HT-LiCoO2, at T = 600 K by r²SCAN+U => lattice thermal conductivity 12 W/(m K), isotopically pure lattice thermal conductivity 12 W/(m K), lattice thermal conductivity in 100 nm grains 10 W/(m K), lattice thermal diffusivity 2.6 mm²/s, isochoric heat capacity 4.72 MJ/(m³ K), heat capacity weighted anharmonic linewidth percent of frequency 4.1